First-principles data

Task: estimate the GLLB-SC result for Hg<sub>2</sub>Mg<sub>4</sub>S<sub>2</sub>Te<sub>3</sub>Se (space group Cm).
Answer: hole mass (harmonic mean over directions) 0.265 m_e

Q: What does MGGAC give for BeZn2CdSe4 (space group P-42m)?
A: The hole mass (harmonic mean over directions) is 0.422 m_e.

Q: What does HSE03 give for AgCuCo2O4 (space group P-6m2) (remark: doubtful)?
A: The hole mass (harmonic mean over directions) is 7.122 m_e.

Task: estimate the LDA+U result for Rb<sub>2</sub>ZnCl<sub>4</sub> (space group I4/mmm) (remark: doubtful).
Answer: hole mass (harmonic mean over directions) 1.762 m_e

Q: What does r2SCAN+D3(BJ)-ATM give for C12H10Cl2HgN2O4 (space group P-1) (at 1.5 GPa) (remark: doubtful)?
A: The hole mass (harmonic mean over directions) is 1.822 m_e.

Q: What does rVV10 give for PtTeI<sub>2</sub> (space group P2<sub>1</sub>/m)?
A: The hole mass (harmonic mean over directions) is 0.865 m_e, the shear modulus (Hill average) is 8.49 GPa, the Young's modulus (Hill average) is 22.33 GPa and the Poisson's ratio (Hill average) is 0.315.

Q: What does DFT (PBEsol) give for HfSn<sub>3</sub>O<sub>8</sub> (space group P2) (P = 6 GPa) (remark: doubtful)?
A: The hole mass (harmonic mean over directions) is 2.383 m_e.

Q: What does DFT (LDA) give for W2SO5 (space group P4mm)?
A: The hole mass (harmonic mean over directions) is 1.305 m_e.

Task: estimate the DFT (PBEsol) result for CsKMnF<sub>2</sub>Cl<sub>4</sub> (space group I-4m2) (remark: doubtful).
Answer: hole mass (harmonic mean over directions) 1.377 m_e

Q: What does DFT (PBEsol) give for BaAlSnH (space group P3m1)?
A: The hole mass (harmonic mean over directions) is 0.401 m_e.

Task: estimate the DFT (PBEsol) result for Pb<sub>2</sub>Cd<sub>2</sub>SSe<sub>3</sub> (space group R3m).
Answer: hole mass (harmonic mean over directions) 0.619 m_e

Q: What does r2SCAN-L give for CO<sub>2</sub> (space group Pbcn) (remark: doubtful)?
A: The hole mass (harmonic mean over directions) is 3.821 m_e.